1. Cu3ScO6 in C2/m: DFT (r2SCAN) relative mass increase Δm/m0 for the first Mg uptake step 3.7 %